{"formula": "Mg2ZrIn3", "sg": "#65", "xc": "DFT (r2SCAN)", "shear modulus [GPa]": 43.6, "Young's modulus [GPa]": 108, "Poisson ratio": 0.24, "density [g/cm³]": 6.17, "hydrostatic bulk modulus [GPa]": 69.0, "universal anisotropy index": 0.14}
{"formula": "LiZnP", "sg": "P63/mmc", "xc": "DFT (r2SCAN)", "shear modulus [GPa]": 28, "Young's modulus [GPa]": 71}